DFT results

PdPtAu7 (P-31m) | PBEsol | unit cell volume (18 atoms) 295.3 Å³ | volume per atom 16.41 Å³